Li3Au3Zn2 (Immm) by DFT (r2SCAN) => CIELAB lightness 89, CIE 1976 a* coordinate -1, b* value 5, CIELAB chroma C* 5
AgZn2GaSe4 (I-42m) by DFT (r2SCAN) => optical dielectric constant calculated with r2SCAN 7.07